{"compound": "ordered CaHf0.5Ti0.5P2", "space_group": "P2/m, no. 10", "method": "DFT (r2SCAN)", "mean interband ε2 from 800 to 2500 nm": 14}